{"compound": "orthorhombic Pd₃Cu₃Sn₂", "space_group": "#47", "method": "DFT (PBEsol)", "conventional cell volume (Z = 1) [Å³]": 118.1}
{"compound": "monoclinic VO₂ (vanadium(IV) oxide)", "space_group": "#14", "method": "MACE-MPA-0 (machine-learned potential)", "unit cell volume (Z = 4) [Å³]": 116.5}
{"compound": "tetragonal Ag₂ZnTiS₄", "space_group": "#82", "method": "DFT (PBEsol)", "volume of the conventional unit cell [Å³]": 336.4, "number of formula units Z": 2}
{"compound": "tetragonal KHCl₂", "space_group": "#140", "method": "r2SCAN+D4", "cell volume V [Å³]": 368.1, "number of formula units Z": 4}
{"compound": "Pb3SnI8", "space_group": "P3m1", "method": "rev-vdW-DF2", "volume of the unit cell [Å³]": 503.6, "number of atoms in the cell": 12}
{"compound": "orthorhombic Er₆Co₂Ga", "space_group": "#71", "method": "DFT (PBE)", "cell volume V (36 atoms) [Å³]": 841.3, "volume per atom [Å³]": 23.37}
{"compound": "trigonal GePb₄C", "space_group": "#156", "method": "PET-OMAD-S (machine-learned potential)", "conventional cell volume [Å³]": 159.6, "number of formula units Z": 1, "volume per atom [Å³]": 26.59}
{"compound": "GaAl7P2As6", "space_group": "Pm", "method": "DFT (PBEsol)", "cell volume (16 atoms) [Å³]": 356.0}
{"compound": "orthorhombic Ca₂ZnO₃", "space_group": "#36", "method": "DFT (PBEsol)", "unit-cell volume (24 atoms) [Å³]": 347.2}
{"compound": "tetragonal Ag₂₃Cu(PO₄)₈", "space_group": "#82", "method": "HSEsol", "unit cell volume [Å³]": 1686, "number of formula units Z": 2, "volume per atom [Å³]": 13.17}
{"compound": "tetragonal Ti₃MoCu₂", "space_group": "#123", "method": "PET-OMAD-S (machine-learned potential)", "unit cell volume (Z = 1) [Å³]": 86.77}
{"compound": "monoclinic Co₃Pt", "space_group": "#10", "method": "DFT (r2SCAN)", "unit-cell volume [Å³]": 97.52, "number of atoms in the cell": 8}